Calculated properties

Within r²SCAN, PbSr2GeO6 (space group Fm-3m, No. 225) is found to have a unit cell volume (40 atoms) of 518.4 Å³.
AlB3N4 (space group P-43m, No. 215) was studied in GFN1-xTB (tight binding), where its unit cell volume equals 57.88 Å³ and its number of formula units Z equals 1.
Ru2CoTi3Si3 (space group Amm2, No. 38) was studied in GGA-PBEsol, where its unit cell volume (Z = 2) equals 243.2 Å³.
Co2Ni2LaCa3N4 (space group Cmm2, No. 35) was studied in r²SCAN, where its unit cell volume equals 367.2 Å³, its number of formula units Z equals 2 and its volume per atom equals 15.30 Å³.
Within MS2, InSbO4 (space group I41/amd) is found to have a unit cell volume of 325.5 Å³ and a number of formula units Z of 4.
MnRhO5Se (space group P2_1/c, No. 14) was studied in HSE06+D3, where its unit cell volume (Z = 4) equals 359.4 Å³ and its volume per atom equals 11.23 Å³.
orthorhombic ZnSb (space group Pbca, No. 61) was studied in r²SCAN, where its unit cell volume (Z = 8) equals 391.2 Å³ and its volume per atom equals 24.45 Å³.
Within revTPSS, Bi12GeO20 (space group I23) is found to have a unit cell volume of 1045 Å³ and a number of atoms in the cell of 66.
CuPt5 (space group Cmmm, No. 65) was studied in WC, where its unit cell volume (12 atoms) equals 174.9 Å³ and its volume per atom equals 14.58 Å³.
Within HSE, PdTa2Si2 (space group Immm, No. 71) is found to have a unit cell volume (Z = 2) of 149.6 Å³.
V2CrTiO8 (space group C2/m, No. 12) was studied in SevenNet-0 (machine-learned potential), where its unit cell volume (Z = 2) equals 298.8 Å³ and its volume per atom equals 12.45 Å³.
Sc2SiSe (space group Cmcm, No. 63) was studied in r²SCAN, where its unit cell volume (Z = 4) equals 306.7 Å³.
Rh6BaSi4 (space group P-6m2, No. 187) was studied in r²SCAN, where its unit cell volume (Z = 1) equals 166.1 Å³.
Within r²SCAN+rVV10, ThInBaRbTe5 (space group Cmc2_1, No. 36) is found to have a unit cell volume of 1373 Å³ and a number of formula units Z of 4.
HgPbMg2Te4 (space group C2/m) was studied in PET-OMat-S (machine-learned potential), where its unit cell volume equals 473.7 Å³ and its number of atoms in the cell equals 16.
CoPtNi2 (space group P2/m) was studied in MACE-MPA-0 (machine-learned potential), where its unit cell volume (Z = 1) equals 49.52 Å³.